Calculated properties

Mg2TiRh5B2 in P4/mbm, no. 127 by r2SCAN → field gradient Vzz (Mg) -0.30 ×10²¹ V/m², field gradient's asymmetry (Mg) 0.20, quadrupole coupling size (Mg) 1.43 MHz, highest NQR line (Mg) 0.426 MHz, field gradient Vzz (Ti) -2.66 ×10²¹ V/m², field gradient's asymmetry (Ti) 0.00
CsSb2 in C2/m, no. 12 by r²SCAN+rVV10 → energy above hull 39 meV/atom, cohesive energy 2.53 eV/atom, density 5.25 g/cm³, formation energy with spin-orbit coupling -0.413 eV/atom
Mg2Zn3STe4 in R3m, no. 160 by PET-OMAD-S+D3(BJ) (machine-learned potential) → lowest optical phonon at the zone centre (negative if imaginary) 21.43 cm⁻¹
La2NiPt in P21/m by r2SCAN → plasma frequency 4.65 eV, rms Fermi velocity 5.12 ×10⁵ m/s, resistivity times mean free path 12.4 ×10⁻¹⁶ Ω m², lowest plasma frequency 3.87 eV, highest plasma frequency 5.30 eV, resistivity times mean free path along best axis 9.59 ×10⁻¹⁶ Ω m²
TlP5 in Pmc21, no. 26, at a temperature of 300 K by r2SCAN → median speed (heat carriers along the worst direction) 1.1 km/s, median lifetime (heat carriers along the worst direction) 24 ps
gamma2-Mn5Al8 by r2SCAN → states at the Fermi level per eV per atom of its element (Mn 3d) 0.62, states at the Fermi level per eV per atom of its element (Al 3p) 0.18
monoclinic K2AgF4 by r2SCAN → mean field temperature 4.1 K, Curie Weiss temperature 4.1 K [expt.: Curie-Weiss temperature 1 K (β, Na2CuF4 type)]
Nb14AlSn in P4/mmm, no. 123 by r2SCAN → shear modulus 39.6 GPa, Young's modulus 110 GPa, Poisson ratio 0.39, density 8.28 g/cm³, hydrostatic bulk modulus 168 GPa, universal anisotropy index 0.40
Sb2TeBr in R-3m, no. 166 by r²SCAN+rVV10 → lattice thermal conductivity in its best direction at 300 K by the Boltzmann equation in r2SCAN 2.86 W/(m K), rise in the lattice thermal conductivity in r2SCAN with dispersion forces at 300 K with one isotope of each element 0.74 %
La3BiSb2 in Immm by r²SCAN+rVV10 → shear modulus 32.5 GPa, Young's modulus 81.6 GPa, Poisson ratio 0.26, density 6.81 g/cm³, hydrostatic bulk modulus 55.8 GPa, universal anisotropy index 1.5
AgCrP2S6 in P2/c, no. 13 by rVV10 (remark: not the ground state) → magnetic moment 0.30 μB/atom
PtSe2/PtSeS heterobilayer by HSE06 with r²SCAN's spin-orbit shift → calculated lower sheet's gap 2.11 eV, calculated upper sheet's gap 1.74 eV
CaIr2Zn9 in I41/amd, no. 141 by r2SCAN → electrons per atom (filled shells, Ir 5d) 8.7, band centre from the Fermi level (filled shells, Ir 5d) -2.61 eV, electrons per atom (filled shells, Zn 3d) 10, band centre from the Fermi level (filled shells, Zn 3d) -7.58 eV
Cs2EuCl4 in I4/mmm, no. 139 by r²SCAN+rVV10 → electron effective mass 0.51 m_e
CoNi3Cu2 in P-3m1, (0001) surface, 12.2 Å film by PBEsol → surface energy 2.43 J/m2
Sn6SiO8 in F-43m, (100) surface, ending in half a plane of Sn over 2 O by r2SCAN → surface energy 0.73 J/m2